DFT results

r²SCAN+U run on Cs2RbUCl6 (space group Pmmn, orthorhombic) finished: electric field gradient (EFG) V_zz at cesium nuclei = -3.34 ×10²¹ V/m², η_Q(Cs) = 0.65, absolute value of eQV_zz/h at the cesium nucleus = 0.277 MHz, highest ν_NQR(Cs) = 0.057 MHz, electric field gradient (EFG) V_zz at rubidium nuclei = -2.69 ×10²¹ V/m², η_Q(Rb) = 0.87